First-principles data

At the PBEsol, with the gap widened to HSE06's level, ordered LiGaTe0.5Se1.5 [C2] shows a high-frequency dielectric constant with the band gap corrected to the HSE06 value of 5.6 and a total (electronic + ionic) dielectric constant with the gap shifted to that of HSE06 of 8.3.